| formula | space group | method | energy of formation [eV/atom] |
|---|---|---|---|
| Fe2In3La12 | I4/mmm | DFT-r2SCAN | -0.21 |
| CCo2MgMn | P4/mmm | DFT-r2SCAN | 0.02 |